Simulation summary

* Ga₂SnO₃ [P3̄m1]: r2SCAN+rVV10 magnetic moment 0.00 μB per formula unit
* CrFeSe₂ [P4̄m2]: rVV10 (remark: not the ground state) total spin moment 2.62 μB/formula unit
* LuCo₂B₂ [I4/mmm]: r2SCAN magnetic moment per formula unit 0.00 μB
* CaSnS₂ [I4₁/amd]: vdW-DF3-opt2 net magnetic moment per f.u. 0.00 Bohr magnetons
* BiGaO₃ [R3c]: r2SCANh net magnetic moment 0.00 μB/formula unit
* MgIn14RuO24 [C2]: r2SCAN (remark: the magnetic order is undecided) total spin moment 2.0 μB per formula unit
* Cs₂BeSnTe₄ [Fddd]: r2SCAN+rVV10 total magnetic moment 0.00 μB per formula unit
* Nb₁₂CdSb₃ [Fm3̄]: r2SCAN total spin moment 0.00 μB per formula unit